Calculated properties

At the DFT-r2SCAN level, orthorhombic TiNbP (Pnma, orthorhombic) shows a formation energy of -1.1 eV per atom.
At the DFT-r2SCAN level, orthorhombic Ca₃Ni₂As₃ (Cmcm, orthorhombic) shows a mean interband ε2 from 800 to 2500 nm of 13.
At the DFT-r2SCAN level, orthorhombic CsTl₂TaO₄ (Imm2, orthorhombic) shows a mean electron effective mass of 0.60 electron masses.
At the r2SCAN+rVV10 level, monoclinic FeV₅Te₁₂ (P2₁/m, monoclinic) shows a magnetisation of 0.23 T and a spin polarisation at Fermi level of 16 %.
At the r2SCAN+rVV10 level, monoclinic Ga₂S₃ (Cc, monoclinic) shows a net magnetic moment of 0.0 μB per atom.
According to r2SCAN+rVV10, monoclinic BaSb₂Se₄ (P2₁/c, monoclinic) has a bulk modulus of 31 GPa.
According to r2SCAN+rVV10 with HSE06 band edges, In on Te's site in ScInTe3 (Cmc21) (site 4a at 0 0.06 0.75) (remark: further charges may be stable) has a zero phonon line (hole capture at charge -1) of 0.68 eV, a relaxation energy (hole capture at charge -1) of 0.25 eV, a mean phonon energy (hole capture at charge -1) of 16 meV, a lower bound on the Huang Rhys factor (hole capture at charge -1) of 15.4, a classical barrier to nonradiative capture (hole capture at charge -1) of 0.19 eV and an emission peak if radiative (hole capture at charge -1) of 0.43 eV.
According to DFT-r2SCAN, ScPdSi (Pnma) has a shear modulus of 52.2 GPa, a Young's modulus of 139 GPa, a Poisson ratio of 0.33, a density of 6.01 g/cm³, a hydrostatic bulk modulus of 132 GPa and a universal anisotropy index of 1.4.
According to DFT-HSE06, trigonal KGaBiH (P3m1, trigonal) has a calculated band gap of 0.5 eV.
According to DFT-HSE06, Y8SiTe3Se3 (R-3m) has a calculated band gap with spin-orbit coupling of 0.00 eV.
At the r2SCAN+rVV10 level, trigonal NaTlPaCl₆ (P-31c, trigonal) shows a mean Bader charge (Na) of 0.88 e, a mean Bader charge (Tl) of 0.80 e, a mean Bader charge (Pa) of 2.50 e and a mean Bader charge (Cl) of -0.70 e.
According to DFT-r2SCAN, monoclinic LiAlF₄ (P2₁/c, monoclinic) has a volume of 10 Å³ per atom.
At the r2SCAN with HSE06's shift level, amorphous calcium silicon oxynitride (Si/(Ca+Si) = 0.5, N/(N+O) = 0.36) (remark: a learned potential made the glass) shows a calculated Tauc gap of 4.652 eV and a refractive index at 633 nm of 1.822.
At the DFT-r2SCAN level, tetragonal Fe₂NiAl₄ (I4/mmm, tetragonal) (remark: metallic, and in good metals electrons carry most of the heat) shows a bulk over shear modulus of 1.51, a longitudinal sound speed of 6.92 km/s, a transverse sound speed of 4.11 km/s, a mean sound speed of 4.55 km/s, a Debye temperature of 568 K and a minimum lattice thermal conductivity of 1.5 W/(m K).
According to r2SCAN+rVV10, amorphous Al₀.₅₆Si₀.₂₆Zn₀.₁₈O₁.₅₄ (remark: a learned potential made the glass) has a density of 3.247 g/cm³, a Young's modulus of 113.770 GPa, a mean coordination of the cations of 4.340, a mean bond length of 1.797 Å and a formation energy of -2.893 eV/atom.
According to r2SCAN+U, monoclinic NaNiO₂ (T/K = 300) has a median speed (heat carriers along the best direction) of 3.2 km/s and a median lifetime (heat carriers along the best direction) of 3.9 ps.
According to r2SCAN+U+rVV10, C4H14N2O10Te2V2 (P21/c) has a nearest neighbours (N–H) of 1.03 Å, a nearest neighbours (H–C) of 1.09 Å, a nearest neighbours (V–O) of 1.63 Å, a nearest neighbours (H–O) of 1.78 Å and a nearest neighbours (O–Te) of 1.90 Å.
At the r2SCAN+rVV10 level, orthorhombic Fr₂Np₂S₅ (Cmce, orthorhombic) shows an energy above hull of 10 meV/atom, a density of 7.09 g/cm³ and a formation energy with spin-orbit coupling of -1.709 eV/atom.
According to DFT-r2SCAN, Ti8CoCu3 (P4/mmm) (remark: metallic, and in good metals electrons carry most of the heat) has a bulk over shear modulus of 2.17, a longitudinal sound speed of 6.13 km/s, a transverse sound speed of 3.28 km/s, a mean sound speed of 3.66 km/s, a Debye temperature of 442 K and a minimum lattice thermal conductivity of 1.2 W/(m K).
At the DFT-HSE06 level, O-site Cl in monoclinic Ba₂Si₃O₈ (P2₁, monoclinic) (crystallographic site 2a located at 0.5, 0.36, 0.71) shows a transition level above valence band (+1/-1) of 3.59 eV and a transition level below conduction band (+1/-1) of 2.69 eV.
According to r2SCAN+rVV10 shifted to the HSE06 gap, rhombohedral K₃AgMgCl₆ (R-3m, rhombohedral) has a refractive index at 589 nm (across c) of 1.63 and a refractive index at 589 nm (along c) of 1.65.
According to DFT-r2SCAN, tetragonal HfIr₃Ga₂ (P4/mmm, tetragonal) has a formation energy of -0.7 eV per atom.
According to HSE06 + spin-orbit coupling, InAs/Hg0.3125Cd0.6875S0.375Se0.625 on InAs(110) has a hole barrier from the first layer into the second of 0.722 eV, a calculated first layer's gap of 0.300 eV and a calculated second layer's gap of 0.973 eV.
At the DFT-r2SCAN level, tetragonal YScPd₁₄ (P4/mmm, tetragonal) shows a resistivity times mean free path along worst axis of 16.2 ×10⁻¹⁶ Ω m².
According to DFT-r2SCAN, the (001) surface of AuO (C2/c) (7.7 Å film) has a work function of 5.9 eV.
At the HSE06+D3(BJ) level, triclinic Hf₂Nb₂SeS₃Te₄ (P1, triclinic) shows a calculated band gap of 0.0 eV.
According to r2SCAN+rVV10, amorphous silicon strontium aluminum oxynitride (Sr/(Si+Sr+Al) = 0.24, Al/(Si+Sr+Al) = 0.06, N/(N+O) = 0.68) (remark: a learned potential made the glass) has a density of 3.32 g/cm³.
According to r2SCAN+rVV10, orthorhombic KSrI₂Br (Cmcm, orthorhombic) has an energy above hull of 17 meV/atom, a cohesive energy of 3.44 eV/atom, a density of 3.85 g/cm³ and a formation energy with spin-orbit coupling of -1.976 eV/atom.
At the r2SCAN with HSE06 band edges level, a N antisite on the Al site in triclinic Al₁₁O₁₅N (P1, triclinic) (crystallographic site 1a located at 0.52, 0.24, 0.86) (remark: further charges may be stable) shows a zero phonon line (hole capture at charge -1) of 3.32 eV, a relaxation energy (hole capture at charge -1) of 2.32 eV, a mean phonon energy (hole capture at charge -1) of 70 meV and a classical barrier to nonradiative capture (hole capture at charge -1) of 0.11 eV.
At the r2SCAN+rVV10 level, Cs2NbTeS2 (C2/m) shows an energy above hull of 57 meV/atom, a cohesive energy of 4.13 eV/atom, a density of 3.97 g/cm³ and a formation energy with spin-orbit coupling of -1.302 eV/atom.
At the r2SCAN with HSE06 band edges level, Al-site La in YAG (Y₃Al₅O₁₂) (crystallographic site 16a located at 0, 0, 0) (remark: further charges may be stable) shows a unpaired electrons (charge +1) of 1 and a unpaired electrons (charge 0) of 0.00.
At the r2SCAN50 level, trigonal In₆NP₄As (P3m1, trigonal) (pressurized to 2 GPa) shows a volume of 23 Å³ per atom.